DFT results

orthorhombic Ti3B4(001) grown on rhombohedral BaTiO3(11-20) / r2SCAN+rVV10 / closest atomic contact across the interface 1.83 angstrom / interface dipole potential step ΔV 0.11 eV
C6H12MnN8O2 (C2/c) / r2SCAN+rVV10 / AFM–PM transition temperature T_N 63 K / magnetic ordering temperature in the mean-field approximation 156 K / Weiss temperature -172 K / magnon band width 17 meV / maximum spin wave speed c_max 9.2 km/s
VK2As2 (Ibam) / r2SCAN+rVV10 / vibrational Helmholtz energy A_vib at 50 K 26 meV atom⁻¹ / vibrational Helmholtz energy A_vib at 100 K 21 meV atom⁻¹ / vibrational Helmholtz energy A_vib at 200 K -3 meV atom⁻¹ / vibrational Helmholtz energy A_vib at 298 K -37 meV atom⁻¹ / vibrational Helmholtz energy A_vib at 600 K -187 meV atom⁻¹ / vibrational Helmholtz energy A_vib at 1000 K -444 meV atom⁻¹
Pd3Cu5Au3 (Cm) / DFT (r2SCAN) / ħω_p 5.54 eV / root mean square (RMS) electron velocity on the Fermi surface 7.78 ×10⁵ m/s / resistivity–mean free path product (ρλ) 13.3 ×10⁻¹⁶ Ω m² / plasma frequency along the direction where it is lowest 5.03 eV / largest intraband plasma frequency 6.22 eV / figure of merit ρλ along the optimal transport axis 11.0 ×10⁻¹⁶ Ω m²
CoTaScSi2 (C2/m), +2% isotropic strain within the (010) plane / DFT (PBEsol) / D(E) averaged from about 0.2 eV below to about 0.2 eV above E_F 0.717 states/eV per atom / E_strain 9.620 meV atom⁻¹ / mean in-plane stress σ_∥ (positive = tensile) 5.088 GPa
MgSr2TeO6 (C2/m), Mg vacancy defect (VMg) / r2SCAN with HSE06 band edges / PL band width W(300 K) for electron capture by the -1 state 0.76 eV
In6Zn7 (R-3m) / DFT (r2SCAN) / bare Drude plasma energy 6.37 eV / smallest principal Drude plasma energy ħω_p 6.28 eV / lowest plasmon frequency 11.32 eV / plasmonic quality factor −ε_1/ε_2 at 633 nm 1.2 / opaque-surface solar absorptance α_sol 16 % / daylight transmittance of a 10 nm film 11 %
GaCo2La (Pmma) / DFT (r2SCAN) / (ρλ)_max (worst transport axis) 40.1 ×10⁻¹⁶ Ω m²
Au9RhY5 (I4) / DFT (r2SCAN) / calculated VBM–CBM gap 0.00 eV
CaZn3Al (I4mm) / DFT (r2SCAN) / formation energy from the elements -0.25 eV atom⁻¹
Ra2BrCl3 (P-4m2) / r2SCAN+rVV10 / average Bader volume per Ra atom 31.0 Å³ / average Bader volume per Br atom 39.2 Å³ / average Bader volume per Cl atom 34.6 Å³
Ge5Si3 (P-4m2) / DFT (PBEsol) (remark: without LO-TO splitting) / highest optical phonon frequency at Γ 464 cm-1